First-principles data

[PBEsol] (100)-oriented Cu2GeSe3 surface in Cmc21, 11.7 Å film: surface electron affinity = 4.3 eV
[HSE12s] Sr2P (strontium phosphide) in Pnnm: volume = 39 Å³ per atom
[r2SCAN] Rh4Sc2GeSi in Amm2: mean interband ε2 from 800 to 2500 nm = 23
[BEEF-vdW] Ca2AgZn2P3 (calcium silver zinc phosphide) in P63/mmc, germanium incorporated on the phosphorus sublattice (4-fold site), 1 in 18 (remark: doubtful: it includes the strain energy of another functional's geometry): substitution energy = 1.1 eV
[PET-MAD-S 1.6 (machine-learned potential)] InGa2AlSb4 (indium gallium aluminum antimonide) in Pmm2: shear modulus (Hill average) = 25.26 GPa, Young's modulus (Hill average) = 64.27 GPa, Poisson's ratio (Hill average) = 0.273, Vickers hardness (empirical estimate) = 3.814 GPa, longitudinal speed of sound in a polycrystal = 3.932 km/s, transverse speed of sound in a polycrystal = 2.199 km/s
[r2SCAN] La3PtAg2 intermetallic in Cmmm: states at the Fermi level = 0.85 per eV per atom
[LDA] AlO (aluminum oxide) in Immm, on the lattice of GaO: calculated band gap = 2.2 eV
[r²SCAN+U] Ti0.5V0.5O2 in Pmma, random substitutional alloy (remark: The cell didn't keep the structure that is given, since the atoms of one kind of site moved 0.16 Å together, so its values are those of a distorted form): mean sizes of spin moments in atomic spheres (V) = 0.80 μB
[r²SCAN+U] UK2Br2Cl4 in C2/m: electrons per atom (filled shells, K 3p) = 6.0, band centre from the valence band top (filled shells, K 3p) = -12.78 eV, electrons per atom (filled shells, U 6d) = 2.2, electrons per atom (filled shells, U 5f) = 2.8, band centre from the valence band top (filled shells, U 5f) = -0.77 eV, electrons per atom (filled shells, Br 4p) = 5.4
[HSE06] β-Si3N4 in P63/m, B on Si's site next to a vacancy of N: binding energy (positive if they attract) (B_Si(-1) + v_N(+3) → B_Si–v_N(+2)) = 4.06 eV, binding energy (positive if they attract) (B_Si(-1) + v_N(+1) → B_Si–v_N(0)) = 2.85 eV
[r2SCAN] Sr3OsO6 (strontium osmium oxide) in P-1: elastic constant (C24) = -9.9 GPa, elastic constant (C25) = -3.9 GPa, elastic constant (C26) = 22.5 GPa, elastic constant (C34) = -0.2 GPa, elastic constant (C35) = 32.7 GPa, elastic constant (C36) = 3.4 GPa
[r2SCAN] AgF (silver fluoride) in P-6m2: energy above hull = 15 meV/atom, cohesive energy = 3.02 eV/atom, density = 7.43 g/cm³; vs experimental value: AgF (NaCl type, Fm-3m): cohesive energy 135.5 kcal/mol; AgF (rock salt (B1), Fm-3m): density 7.076 g/cm³
[r²SCAN+SOC] Bi2WO10Te2 in C2/c, valence-band holes: Seebeck coefficient at 900 K (doping 1e+18 per cm³) = 746 μV/K, Seebeck coefficient at 900 K (doping 1e+19 per cm³) = 548 μV/K, Seebeck coefficient at 900 K (doping 1e+20 per cm³) = 351 μV/K, Seebeck coefficient at 900 K (doping 1e+21 per cm³) = 163 μV/K
[r²SCAN+rVV10] Rb2SiSe2S in C2/m: volume = 32 Å³ per atom
[PBE0] quartz (SiO2) in P3221, complex of copper at an interstitial site and carbon incorporated on the oxygen sublattice (remark: the host may rearrange around C_O–Cu_i(-3); C_O–Cu_i(-3) may not be converged; the host may rearrange around Cu_i(-1)): binding energy (positive if they attract) (C_O(-2) + Cu_i(-1) → C_O–Cu_i(-3)) = 0.16 eV
[PBEsol] (100)-oriented A15 SnMo3 surface: work function = 4.3 eV